Compound & Space group & Theory & Result \\
\hline
CaCo4B4 & P42/n & r²SCAN & unit cell volume (Z = 2) 179.6 Å³ \\
tetragonal Ir$_{5}$Ni & P4/mmm & r²SCAN & unit cell volume 81.65 Å³; number of formula units Z 1; volume per atom 13.61 Å³ \\